MoW5 [Cmmm] was studied in DFT (r2SCAN), where its unscreened intraband plasma energy equals 7.27 eV, its solar absorptance of an opaque sample equals 38 %, its daylight transmittance of a 10 nm film equals 16 % and its average imaginary part of the interband relative permittivity (800–2500 nm) equals 21.